First-principles data

C9H14Cl3HgN (space group Ama2) by HSE => calculated band gap 4.39 eV
FrLuS2 (space group P63/mmc) by HSEsol => calculated band gap 2.87 eV
RaMg2TeS2 (space group No. 71), keeping the RaMg2SeS2 lattice by HISS => calculated band gap 2.40 eV
SnGe4C (space group No. 119), at a pressure of 3 GPa by DFT-LDA => calculated band gap 0.00 eV
C16H28MnN10O10 (space group No. 2) by HSE => calculated band gap 4.27 eV
Tl2VCl5 (space group No. 123) by HSE => calculated band gap 2.86 eV
SrGa2As2 (space group P2/m) by r²SCAN => calculated band gap 0.59 eV
Ge4Te3Se (space group R3m) by HSE (remark: without spin-orbit coupling) => calculated band gap 0.07 eV
C4H4FN3O (space group No. 14), at a pressure of 4 GPa by DD-r²SCANH => calculated band gap 5.71 eV
InB3P2Sb2 (space group No. 115) by MS0 => calculated band gap 0.37 eV
Mg5Pd4Zn4 (space group No. 87) by r²SCAN => calculated band gap 0.00 eV
PbTe3 (space group No. 129) by HSE => calculated band gap 0.00 eV
CuAl5, film with its surfaces parallel to the (110) planes, ~9 Å thick ({111} of the parent cubic lattice), outermost Al replaced by Mg by r²SCAN => calculated band gap 0.00 eV
ScB3N4 (space group No. 38), Imm2 atomic arrangement by HSE (remark: doubtful: a label or description may not fit the structure that was computed) => calculated band gap 1.73 eV
GeSi2Se6 (space group No. 15) by DD-RSH-CAM with spin-orbit coupling => calculated band gap 2.43 eV
Ba3Sc2Cr2As2O5 (space group No. 139), (100) plane strained biaxially by -2% by r²SCAN => calculated band gap 0.00 eV
RbIF2 (space group R-3m) by r²SCAN => calculated band gap 2.55 eV
YPu2F8 (space group No. 12) by r²SCAN+U => calculated band gap 0.00 eV
chalcopyrite InAlAs2 (space group No. 122) by HSE => calculated band gap 1.64 eV
Ni3ZnSi2 (space group No. 191) by HSE => calculated band gap 0.00 eV
LiBa8Zn7As8F8 (space group No. 119) by r²SCANh => calculated band gap 0.00 eV
Si2O3 (space group No. 148) by HSE => calculated band gap 5.67 eV
Cs2RaP2O6 (space group No. 166) by HSE => calculated band gap 5.76 eV
PdNS2F6 (space group No. 65) by r²SCAN+D3(BJ) => calculated band gap 0.00 eV